Simulation summary

| Compound | Space group | Functional | Superconducting temperature by anisotropic Eliashberg theory [K] |
|---|---|---|---|
| CoNi4Si8Zn2 | C2/m, #12 | anisotropic Eliashberg theory in PBEsol | 0.5 |